crystal, symmetry, theory, maximum principal long-wavelength index of refraction, E_0 (Wemple-DiDomenico model) [eV]
La3O6Y, "Ia-3, no. 206", "r2SCAN with the gap of HSE06, with independent particles", 1.94, 9.7